Simulation summary

At the DFT-LDA level, MoRuSi [No. 216] shows a heat of formation of -0.2 eV atom⁻¹.
According to r2SCAN+rVV10, PtI3Cl [No. 9] has a heat of formation of -0.2 eV atom⁻¹.
At the r2SCAN meta-GGA level, NaZn4SnAs2 [P-6m2] shows a heat of formation of -0.2 eV atom⁻¹.
According to HSE06+D3, cobalt oxyhydroxide [No. 160] has a heat of formation of -1.3 eV atom⁻¹.
According to MS2, Ti2TaRu3 [No. 65] (remark: doubtful: it includes the strain energy of another functional's geometry) has a heat of formation of -0.7 eV atom⁻¹.
At the r2SCAN+rVV10 level, LiGe2Br5 [No. 15] shows a heat of formation of -0.8 eV atom⁻¹.
According to r2SCAN meta-GGA, TmZn5 [No. 191] has a heat of formation of -0.3 eV atom⁻¹.
According to PET-OMAD-S (machine-learned potential), NaSnP [No. 186] has a heat of formation of -0.3 eV atom⁻¹.